Computed values

1. LuFe6Ge6 (space group P6/mmm): PBE cell volume (13 atoms) 181.1 Å³, volume per atom 13.93 Å³
2. rutile stannic oxide (space group P4_2/mnm): SCAN cell volume 72.29 Å³, number of formula units Z 2
3. Sb4S3SeTe2 (space group R3m): r2SCAN+D3(BJ) cell volume (hexagonal axes) 818.0 Å³, number of formula units Z 3
4. Pd (space group R-3m): PET-MAD-S 1.6 (machine-learned potential) cell volume (hexagonal axes) 134.7 Å³, number of atoms in the cell 9
5. GaTi4C2O (space group P-6m2): r2SCAN+rVV10 cell volume 93.34 Å³, number of formula units Z 1
6. FeMnB8 (space group P2/m): r²SCAN cell volume (Z = 1) 71.53 Å³
7. Ba3SnRu2O9 (space group P-3m1): PBEsol cell volume (Z = 1) 198.0 Å³
8. ScZr3Cd4 (space group Im-3m): r²SCAN cell volume 346.2 Å³, number of atoms in the cell 16, volume per atom 21.64 Å³
9. potassium plumbite (space group P-1): r²SCAN cell volume 450.0 Å³, number of atoms in the cell 20, volume per atom 22.50 Å³
10. Ga2Zr3Ti (space group Fmm2): r²SCAN cell volume 464.9 Å³, number of atoms in the cell 24, volume per atom 19.37 Å³
11. CuKTe (space group Cmcm): LDA cell volume 451.0 Å³, number of atoms in the cell 12
12. ScAuTe2 (space group P4/mmm): PET-MAD-S 1.6 (machine-learned potential) cell volume (Z = 1) 92.30 Å³
13. Hf4CN (space group I4_1md): r²SCAN cell volume (24 atoms) 379.6 Å³
14. ZrTi2Se2Te4 (space group P3m1): rVV10 cell volume (9 atoms) 253.1 Å³, volume per atom 28.12 Å³
15. Sn2BeMgP4 (space group I-4): SevenNet-0 (machine-learned potential) cell volume 362.6 Å³, number of formula units Z 2
16. Nb3TaC4 (space group Pm-3m): PET-OMat-S (machine-learned potential) cell volume 91.02 Å³, number of atoms in the cell 8, volume per atom 11.38 Å³
17. VCrW (space group Fmm2): r²SCAN cell volume (Z = 4) 161.3 Å³
18. Zn9AgCo2 (space group P4/mmm): r²SCAN cell volume 160.4 Å³, number of atoms in the cell 12
19. HfPbBa2O6 (space group P4/mmm): PBE+U cell volume 157.8 Å³, number of atoms in the cell 10
20. Au3Tb3Sb4 (space group I-43d): r²SCAN cell volume 972.0 Å³, number of atoms in the cell 40
21. SnSSe (space group P-3m1): PET-OMat-S+D3(BJ) (machine-learned potential) cell volume 145.6 Å³, number of atoms in the cell 6
22. VCrF7 (space group P-1): r2SCAN+U+rVV10 cell volume (Z = 8) 884.2 Å³
23. PaRb2I5Cl (space group I4mm): r2SCAN+rVV10 cell volume 780.3 Å³, number of atoms in the cell 18
24. MoFeSe4 (space group P2/c): PBEsol cell volume 213.1 Å³, number of atoms in the cell 12